Calculated properties

r2SCAN+rVV10 gives nickel fluoride (100) (P4_2/mnm)/tin telluride (110) (Fm-3m) a W_sep of 0.87 J/m2, a shortest nearest-neighbour distance across the interface of 2.35 angstrom and a dipole potential step across the interface of 1.34 eV.
r2SCAN+rVV10 gives P63/mmc Nb4AlC3(0001) on R-3c RhF3(01-12) (remark: this method failed a lab check: work of separation) a W_sep of 3.37 J/m2.
r2SCAN+rVV10 predicts that NiMnSb(111) (F-43m)/HfGeTe4(010) (Cmc2_1) (remark: this method failed a lab check: work of separation) has a W_sep of 1.69 J/m2.
r2SCAN+rVV10 predicts that P63/mmc Li3P(0001) on Pmn21 Cu2CdGeS4(010) has a W_sep of 0.681 J/m2, a shortest nearest-neighbour distance across the interface of 2.12 angstrom and a dipole potential step across the interface of -1.89 eV.
r2SCAN+rVV10 gives ThNiSn(110) (F-43m)/tin telluride (110) (Fm-3m) a W_sep of 1.99 J/m2, a shortest nearest-neighbour distance across the interface of 2.71 angstrom and a dipole potential step across the interface of -1.24 eV.
r2SCAN+rVV10 gives zinc selenide (110) (F-43m)/Ga2AsP(100) (P-4m2) [zincblende (110)], lattice match 3 a W_sep of 0.57 J/m2, a smallest atom-to-atom distance between the two slabs of 2.33 angstrom and a potential energy step across the interfacial dipole layer of -0.11 eV.
r2SCAN+rVV10 predicts that silver aluminum sulfide (110) (I-42d)/tantalum(V) nitride (001) (Cmcm) has a W_sep of 1.69 J/m2, a shortest nearest-neighbour distance across the interface of 1.87 angstrom and a dipole potential step across the interface of 1.89 eV.
r2SCAN+rVV10 gives Pm-3m SrMnO3(100) on P63mc ZnO(11-20) a W_sep of 2.84 J/m2, a shortest nearest-neighbour distance across the interface of 1.85 angstrom and a dipole potential step across the interface of 0.502 eV.
r2SCAN+rVV10 gives aluminum(100) (Fm-3m)/strontium sulfide (100) (Fm-3m) (remark: this method failed a lab check: work of separation) a W_sep of 0.546 J/m2.
r2SCAN+rVV10 predicts that arsenic telluride (201) (C2/m)/lutetium pyrosilicate (110) (C2/m) has a W_sep of 0.33 J/m2, a shortest nearest-neighbour distance across the interface of 2.96 angstrom and a dipole potential step across the interface of -0.33 eV.
r2SCAN+rVV10 gives scandium borate (10-11) (R-3c)/aluminum nitride (11-20) (P6_3mc) a W_sep of 1.74 J/m2, a shortest nearest-neighbour distance across the interface of 1.58 angstrom and a dipole potential step across the interface of -0.975 eV.
r2SCAN+rVV10 predicts that PdGa(100) (P2_13)/indium(I) bromide (010) (Cmcm) (remark: this method failed a lab check: work of separation) has a W_sep of 0.68 J/m2.